Simulation summary

Formula	Space group	Theory	Result
SrTh2I6	P-3m1	r2SCAN+rVV10	unit cell volume 350.5 Å³; number of formula units Z 1; volume per atom 38.94 Å³
Al2PSb	R3m	PBEsol	unit-cell volume (hexagonal axes) 295.5 Å³; number of atoms in the cell 12